Simulation summary

Cd2ZnTe3 (Cc) by r2SCAN+rVV10 and r2SCAN => electron–LO-phonon coupling constant α_e 0.279, E_b (electron polaron) 6.1 meV, conduction-band polaron mass 0.10 m0, α_h 0.638, E_b (hole polaron) 14 meV, effective LO phonon energy ħω_LO 22 meV
YBiO2S (P3m1) by r²SCAN => electron–LO-phonon coupling constant α_e 1.50, E_b (electron polaron) 78 meV, conduction-band polaron mass 0.78 m0, α_h 1.77, E_b (hole polaron) 91 meV, hole polaron effective mass 1.1 m0
KSH (P2_1/m) by r²SCAN => electron–LO-phonon coupling constant α_e 3.05, E_b (electron polaron) 77 meV, conduction-band polaron mass 0.80 m0, α_h 5.61, effective LO phonon energy ħω_LO 24 meV
Dy3NS3 (Pnma) by r²SCAN => electron–LO-phonon coupling constant α_e 1.43, E_b (electron polaron) 59 meV, conduction-band polaron mass 0.67 m0, α_h 2.03, E_b (hole polaron) 87 meV, effective LO phonon energy ħω_LO 41 meV
NbOF3 (Cmcm) by r2SCAN+rVV10 and r2SCAN => electron–LO-phonon coupling constant α_e 3.95, E_b (electron polaron) 252 meV, α_h 5.77, effective LO phonon energy ħω_LO 64 meV
BaZn3ScGaO7 (P6_3mc) by r²SCAN => electron–LO-phonon coupling constant α_e 2.61, E_b (electron polaron) 110 meV, conduction-band polaron mass 0.59 m0, α_h 7.81, effective LO phonon energy ħω_LO 41 meV
Pb3Mg3(TeO6)(PO4)2 (P321) by r²SCAN => electron–LO-phonon coupling constant α_e 4.30, E_b (electron polaron) 147 meV, conduction-band polaron mass 1.5 m0, α_h 8.72, effective LO phonon energy ħω_LO 32 meV
Ga2Te5 (C2/m) by r2SCAN+rVV10 and r2SCAN => electron–LO-phonon coupling constant α_e 0.939, E_b (electron polaron) 14 meV, α_h 0.758, E_b (hole polaron) 11 meV, hole polaron effective mass 0.38 m0, effective LO phonon energy ħω_LO 14 meV